Computed values

We ran r2SCAN meta-GGA on a (112)-oriented Ga8IrY2 surface (space group P4/mmm) and found that its WF is 4.05 eV. We ran PBEsol+D3(BJ) on a (10-11)-oriented Au3Sb2 surface (space group P-3m1) (9.5 Å thick film) and found that its WF is 4.36 eV. We ran r2SCAN meta-GGA on a (10-10)-oriented AlC2Nb surface (space group R-3m) (9.0 Å thick film) and found that its WF is 4.45 eV. We ran r2SCAN meta-GGA on the (10-12) surface of ScZr2N3 (space group P-3m1) (ending in ScZr2N3 over ScZr2N3) and found that its WF is 2.02 eV. When a (001)-oriented ThCr2Si2-type Co2Si2Sr surface (NSP calculation) is calculated with r2SCAN meta-GGA, the WF is 1.73 eV. We ran r2SCAN meta-GGA on a (010)-oriented HfMoSb4 surface (space group Cm) (5.4 Å thick film) and found that its WF is 4.32 eV. When the (101) surface of TaW8 (space group I4/mmm) is calculated with r²SCAN+rVV10, the WF is 4.18 eV. When the (211) surface of HfZr2Si2 (space group P4/mbm) is calculated with r2SCAN meta-GGA, the WF is 3.77 eV.